DFT results

Q: What does DFT-r2SCAN give for rhombohedral Ho₂S₃ [R3̄]?
A: The volume of the conventional unit cell (hexagonal axes, Z = 6) is 776.4 Å³.

Task: estimate the DFT-PBEsol result for orthorhombic HfSnO₄ [Pnc2].
Answer: unit cell volume (12 atoms) 144.5 Å³ and volume per atom 12.04 Å³

Task: estimate the r2SCAN+rVV10 result for tetragonal Ti₂NbPd [P4/mmm].
Answer: conventional cell volume 64.92 Å³, number of formula units Z 1 and volume per atom 16.23 Å³

Task: estimate the DFT-r2SCAN result for orthorhombic Sr₂IrAuIn₄ [Amm2].
Answer: conventional cell volume 400.3 Å³ and number of formula units Z 2

Q: What does MS-PBEl give for Al5PAs3Sb [Imm2]?
A: The cell volume V is 480.9 Å³ and the number of formula units Z is 2.

Task: estimate the PBE0 result for rhombohedral Ba₄N₂HCl [R3̄m].
Answer: volume of the conventional unit cell (hexagonal axes, Z = 3) 619.5 Å³

Task: estimate the DFT-r2SCAN result for monoclinic Ba₇NbSi₂N₉ [P2₁/m].
Answer: unit cell volume 724.3 Å³ and number of formula units Z 2

Q: What does r2SCAN+rVV10 give for monoclinic MoO₃ [P2₁]?
A: The volume of the conventional unit cell (8 atoms) is 108.4 Å³ and the volume per atom is 13.55 Å³.

Task: estimate the DFT-PBE result for monoclinic La₂RuAlO₆ [C2/m].
Answer: volume of the unit cell 239.0 Å³, number of formula units Z 2 and volume per atom 11.95 Å³

Q: What does PBEsol+D3(BJ) give for Ga4SbAs2P [P-42m]?
A: The volume of the unit cell is 184.3 Å³ and the number of formula units Z is 1.

Q: What does PET-OMat-S (machine-learned potential) give for orthorhombic AgIn₅ [Cmmm] (remark: doubtful: it relaxed to a cell whose proportions differ from the given one's by over 8%)?
A: The volume of the unit cell is 306.1 Å³ and the number of atoms in the cell is 12.

Q: What does DFT-PBEsol give for orthorhombic Ti₅In [Cmmm]?
A: The cell volume (Z = 2) is 207.1 Å³.

Q: What does DFT-PBEsol give for orthorhombic Au₂Zn₂Al [Cmc2₁]?
A: The unit-cell volume (Z = 4) is 315.8 Å³ and the volume per atom is 15.79 Å³.

Task: estimate the PET-OMAD-S (machine-learned potential) result for ZrSnTe4 [I-4].
Answer: unit cell volume (Z = 2) 427.3 Å³

Q: What does HSEsol give for tetragonal CuFeSe₂ [P4̄m2]?
A: The volume of the unit cell (4 atoms) is 83.48 Å³ and the volume per atom is 20.87 Å³.

Q: What does r2SCAN+SOC give for IrPt3Rh4 [R-3m]?
A: The conventional cell volume (hexagonal axes) is 345.0 Å³, the number of formula units Z is 3 and the volume per atom is 14.37 Å³.

Task: estimate the DFT-r2SCAN result for Ba5Ir2O12 [R-3m].
Answer: unit cell volume (hexagonal axes) 910.9 Å³, number of formula units Z 3 and volume per atom 15.98 Å³

Task: estimate the HISS result for Pb4CdSe2Te3 [R3m].
Answer: volume of the unit cell (hexagonal axes, 30 atoms) 924.3 Å³

Q: What does PET-OMat-S (machine-learned potential) give for orthorhombic Ag₃Cu₂NiIn₂ [Amm2]?
A: The volume of the conventional unit cell is 262.7 Å³, the number of formula units Z is 2 and the volume per atom is 16.42 Å³.

Task: estimate the DFT-r2SCAN result for trigonal CaYPd₂Sn₂ [P3̄m1].
Answer: unit-cell volume 137.1 Å³, number of atoms in the cell 6 and volume per atom 22.85 Å³

Q: What does DFT-r2SCAN give for trigonal SrCa₂O₃ [P3̄m1]?
A: The cell volume is 89.10 Å³ and the number of formula units Z is 1.

Q: What does DFT-r2SCAN give for tetragonal LiTa₆C₆F₂ [P4̄m2]?
A: The conventional cell volume (15 atoms) is 169.9 Å³.

Task: estimate the DFT-PBEsol result for rhombohedral InGaY₂N₄ [R3m].
Answer: unit cell volume (hexagonal axes) 375.0 Å³, number of atoms in the cell 24 and volume per atom 15.62 Å³

Q: What does r2SCAN+rVV10 give for hexagonal RbKTe [P6₃/mmc]?
A: The conventional cell volume (Z = 2) is 231.2 Å³.